Simulation summary

[r2SCAN] alpha-AgF2 (Pbca, no. 61): E_hull = 0.0 meV atom⁻¹, E_coh = 2.87 eV/atom, crystallographic density D_x = 5.79 g/cc; vs observed: density 5.942 g/cm³ (293 K)
[r2SCAN+rVV10] FrPrTe2 (R-3m) (remark: 4f levels left out): E_hull = 0.0 meV atom⁻¹, crystallographic density D_x = 6.02 g/cc, formation enthalpy with spin-orbit coupling = -1.636 eV/atom